First-principles data

With PBEsol+DMFT, we obtain for NbCr$_{3}$C$_{4}$ (Pm-3m) an electronic heat capacity coefficient γ of 39.296 mJ/(mol K²).
Calculations on Si$_{0.59}$B$_{0.32}$Al$_{0.09}$O$_{1.638}$N$_{0.105}$ glass with r2SCAN+rVV10 (remark: a learned potential made the glass) yield a vibrational entropy at 300 K of 1.65 k_B per atom and a zero-point energy of 111 meV/atom.
With PBEsol+DMFT, we obtain for the (001) surface of VP$_{4}$ (C2/m) (film 19.5 angstroms in thickness) an electronic heat capacity coefficient γ of 6.450 mJ/(mol K²).
Calculations on Cu3Si (Pmmm) with r²SCAN yield an energy above hull of 93 meV/atom, a cohesive energy of 4.07 eV/atom, a states at Fermi level of 0.31 per eV per atom, an unenhanced Sommerfeld coefficient of 2.92 mJ/(mol K²) and a density of 7.72 g/cm³.
With PBEsol+DMFT, we obtain for Cr$_{6}$FeCo$_{5}$ (Immm) an electronic heat capacity coefficient γ of 309.8 mJ/(mol K²).
Calculations on Sr$_{2}$Mg$_{6}$Ag$_{3}$ (P-62m) with r²SCAN yield an energy above hull of 93 meV/atom, a cohesive energy of 2.15 eV/atom, a states at Fermi level of 0.55 per eV per atom, an unenhanced Sommerfeld coefficient of 14.2 mJ/(mol K²) and a density of 3.72 g/cm³.
Calculations on Y$_{3}$CoNi$_{8}$ (R-3m) with r²SCAN yield an energy above hull of 31 meV/atom, a cohesive energy of 4.82 eV/atom, a states at Fermi level of 0.93 per eV per atom, an unenhanced Sommerfeld coefficient of 26.2 mJ/(mol K²) and a density of 7.77 g/cm³.
Calculations on Ra$_{2}$Cu$_{3}$O$_{4}$Br$_{2}$ (I4/mmm) with r²SCAN yield an energy above hull of 5 meV/atom, a cohesive energy of 4.21 eV/atom, a states at Fermi level of 0.15 per eV per atom, an unenhanced Sommerfeld coefficient of 3.8 mJ/(mol K²), a density of 5.91 g/cm³ and a formation energy with spin-orbit coupling of -1.607 eV/atom.